Task: estimate the r²SCAN+rVV10 with HSE06 band edges result for antisite Na on the Pr sublattice in sodium praseodymium telluride NaPrTe2 (space group Fd-3m) (growth conditions most conducive to defect formation) (remark: further charges may be stable).
Answer: E_f(q = 0, EF = E_VBM) 1.63 eV, E_f(q = -1, EF = E_VBM) 1.76 eV and E_f(q = -2, EF = E_VBM) 2.12 eV

Task: estimate the r²SCAN+rVV10 with HSE06 band edges result for a Mn substitutional on Sn in strontium tin sulfide Sr2SnS4 (space group Ama2) (growth conditions most conducive to defect formation) (remark: further charges may be stable).
Answer: E_f(q = -1, EF = E_VBM) 3.01 eV, E_f(q = -2, EF = E_VBM) 5.11 eV and E_f(q = -3, EF = E_VBM) 9.16 eV

Q: What does r²SCAN with HSE06 band edges give for a N substitutional on S in Li3BS3 (space group Pnma) (Wyckoff position 8d at (0.08, 0.59, 0.24), chemical potential limit that minimizes the defect formation energy)?
A: The E_f(q = +1, EF = E_VBM) is 2.58 eV, the E_f(q = 0, EF = E_VBM) is 3.45 eV and the E_f(q = -1, EF = E_VBM) is 5.10 eV.

Q: What does r²SCAN with HSE06 band edges give for an O self-interstitial in ordered Cd0.2Zn0.8O (space group I-4m2) (growth conditions most conducive to defect formation) (remark: further charges may be stable)?
A: The E_f(q = 0, EF = E_VBM) is 2.45 eV, the E_f(q = -1, EF = E_VBM) is 4.98 eV and the E_f(q = -2, EF = E_VBM) is 7.10 eV.

Task: estimate the r²SCAN+rVV10 with HSE06 band edges result for antisite Se on the Zn sublattice in ordered ZnTe0.5Se0.5 (space group I-42d) (growth conditions most conducive to defect formation).
Answer: E_f(q = +2, EF = E_VBM) 1.98 eV, E_f(q = +1, EF = E_VBM) 2.08 eV, E_f(q = 0, EF = E_VBM) 2.38 eV, E_f(q = -1, EF = E_VBM) 3.85 eV and E_f(q = -2, EF = E_VBM) 5.36 eV

Task: estimate the r²SCAN with HSE06 band edges result for a La substitutional on Ca in clinopyroxene CaZnGe2O6 (growth conditions most conducive to defect formation).
Answer: E_f(q = +1, EF = E_VBM) -2.68 eV

Task: estimate the r²SCAN+rVV10 with HSE06 band edges result for Ag on As's site in Rb2AgAs3Se6 (space group P21/c) (site 4e at 0.28 0.09 0.65, in the growth that favours it most).
Answer: E_f(q = +2, EF = E_VBM) 1.66 eV, E_f(q = +1, EF = E_VBM) 1.10 eV, E_f(q = 0, EF = E_VBM) 1.20 eV, E_f(q = -1, EF = E_VBM) 1.81 eV, E_f(q = -2, EF = E_VBM) 2.96 eV and E_f(q = -4, EF = E_VBM) 7.36 eV

Q: What does r²SCAN with HSE06 band edges give for antisite In on the Sc sublattice in copper scandium indium oxide Cu2ScInO4 (space group P-3m1) (growth conditions most conducive to defect formation)?
A: The E_f(q = 0, EF = E_VBM) is 0.28 eV.

Task: estimate the r²SCAN with HSE06 band edges result for the Pd vacancy in magnesium palladium platinum oxide MgPdPt2O6 (space group Cmmm) (in equilibrium with the competing phases the host would decompose into).
Answer: E_f(q = 0, EF = E_VBM) 3.40 eV, E_f(q = -1, EF = E_VBM) 3.71 eV and E_f(q = -2, EF = E_VBM) 4.45 eV

Q: What does r²SCAN+rVV10 with HSE06 band edges give for the Te vacancy in ordered GeTe0.75Se0.25 (space group R3m) (growth conditions most conducive to defect formation) (remark: further charges may be stable)?
A: The E_f(q = +2, EF = E_VBM) is 1.53 eV, the E_f(q = 0, EF = E_VBM) is 1.16 eV and the E_f(q = -2, EF = E_VBM) is 1.17 eV.

Task: estimate the r²SCAN+rVV10 with HSE06 band edges result for Bi vacancy in BiGaTe (space group Cm) (site 2a at 0 0 0, in the growth that favours it most).
Answer: E_f(q = +1, EF = E_VBM) 1.11 eV, E_f(q = 0, EF = E_VBM) 1.24 eV and E_f(q = -1, EF = E_VBM) 2.16 eV

Task: estimate the r²SCAN with HSE06 band edges result for an In substitutional on Zr in ferroelectric orthorhombic ZrO2 (growth conditions most conducive to defect formation) (remark: further charges may be stable).
Answer: E_f(q = +1, EF = E_VBM) 1.41 eV, E_f(q = 0, EF = E_VBM) 2.11 eV and E_f(q = -1, EF = E_VBM) 2.91 eV

Q: What does r²SCAN with HSE06 band edges give for the O vacancy in double perovskite Ba2YTaO6 (space group Fm-3m) (growth conditions most conducive to defect formation) (remark: further charges may be stable; The perfect crystal gains by a distortion that a defect or a carrier set off in another calculation, so it is probably unstable at 0 K, and these numbers are for the undistorted form)?
A: The E_f(q = +2, EF = E_VBM) is -6.17 eV, the E_f(q = +1, EF = E_VBM) is -2.83 eV and the E_f(q = 0, EF = E_VBM) is 1.35 eV.

Task: estimate the r²SCAN with HSE06 band edges result for a Mg substitutional on Cu in strontium copper arsenide SrCuAs (space group P63/mmc) (growth conditions most conducive to defect formation).
Answer: E_f(q = +1, EF = E_VBM) 1.03 eV and E_f(q = 0, EF = E_VBM) 1.53 eV

Task: estimate the r²SCAN with HSE06 band edges result for a Ga self-interstitial in ordered In0.5Ga0.5N (space group Pmc21) (in equilibrium with the competing phases the host would decompose into) (remark: further charges may be stable).
Answer: E_f(q = +3, EF = E_VBM) 1.19 eV, E_f(q = +2, EF = E_VBM) 2.67 eV, E_f(q = +1, EF = E_VBM) 4.21 eV and E_f(q = 0, EF = E_VBM) 5.79 eV

Task: estimate the r²SCAN with HSE06 band edges result for a P substitutional on S in potassium niobium sulfide KNbS2 (space group P63/mmc) (growth conditions most conducive to defect formation).
Answer: E_f(q = 0, EF = E_VBM) 1.86 eV and E_f(q = -1, EF = E_VBM) 1.92 eV

Q: What does r²SCAN with HSE06 band edges give for a Sm substitutional on Sn in ordered BeSn0.5Ge0.5P2 (space group I-4) (growth conditions most conducive to defect formation)?
A: The E_f(q = +3, EF = E_VBM) is 3.68 eV, the E_f(q = +2, EF = E_VBM) is 3.69 eV, the E_f(q = +1, EF = E_VBM) is 2.95 eV, the E_f(q = 0, EF = E_VBM) is 3.13 eV and the E_f(q = -1, EF = E_VBM) is 3.45 eV.

Q: What does r²SCAN+rVV10 with HSE06 band edges give for an O substitutional on Sb in ordered GaSb0.75As0.25 (space group I-42m) (Wyckoff position 4d (0, 0.5, 0.25), growth conditions most favorable for the defect)?
A: The E_f(q = +1, EF = E_VBM) is 2.81 eV, the E_f(q = -1, EF = E_VBM) is 2.81 eV, the E_f(q = -2, EF = E_VBM) is 4.00 eV and the E_f(q = -3, EF = E_VBM) is 5.28 eV.

Q: What does r²SCAN+rVV10 with HSE06 band edges give for the H vacancy in haidingerite (CaHAsO4·H2O) (Wyckoff position 8d at (0.19, 0.24, 0.31), chemical potential limit that minimizes the defect formation energy)?
A: The E_f(q = +1, EF = E_VBM) is 0.44 eV, the E_f(q = 0, EF = E_VBM) is 2.04 eV and the E_f(q = -1, EF = E_VBM) is 4.12 eV.

Q: What does r²SCAN with HSE06 band edges give for a Zn self-interstitial in Zn4B6O13 (space group I-43m) (growth conditions most conducive to defect formation) (remark: further charges may be stable)?
A: The E_f(q = +2, EF = E_VBM) is -3.37 eV and the E_f(q = 0, EF = E_VBM) is 3.49 eV.

Task: estimate the r²SCAN with HSE06 band edges result for antisite Al on the Li sublattice in spodumene (LiAlSi2O6) (growth conditions most conducive to defect formation).
Answer: E_f(q = -4, EF = E_VBM) 31.73 eV

Q: What does r²SCAN+rVV10 with HSE06 band edges give for an O self-interstitial in Te2SO7 (space group Pmn21) (growth conditions most conducive to defect formation) (remark: The perfect crystal gains by a distortion that a defect or a carrier set off in another calculation, so it is probably unstable at 0 K, and these numbers are for the undistorted form)?
A: The E_f(q = +1, EF = E_VBM) is 1.68 eV, the E_f(q = 0, EF = E_VBM) is 2.77 eV and the E_f(q = -2, EF = E_VBM) is 6.11 eV.

Task: estimate the r²SCAN with HSE06 band edges result for an Al substitutional on Be in kesterite Cu2BeSnSe4 (growth conditions most conducive to defect formation).
Answer: E_f(q = +1, EF = E_VBM) -0.31 eV and E_f(q = 0, EF = E_VBM) 0.88 eV

Q: What does r²SCAN+rVV10 with HSE06 band edges give for a Se self-interstitial in ordered Hg0.5Zn0.5Se (space group Pna21) (growth conditions most conducive to defect formation)?
A: The E_f(q = +2, EF = E_VBM) is 1.01 eV, the E_f(q = +1, EF = E_VBM) is 1.19 eV and the E_f(q = 0, EF = E_VBM) is 1.53 eV.